First-principles data

AlPd2Zr (#123) / DFT-r2SCAN / net magnetization 0.12 Bohr magnetons per atom
GaGeY2 (#11) / DFT-r2SCAN / compression modulus 80 GPa
SrPdSnSe2S2 (P4/nbm) / an optimally tuned hybrid with spin-orbit coupling / calculated band gap 2.34 eV
brownmillerite-type C2A / v2-sregTM / calculated band gap 3.74 eV